Calculated properties

At the r2SCAN level, indium fluoride (In2F3) [C2/m] shows a r2SCAN band gap without spin-orbit coupling of 1.28 eV.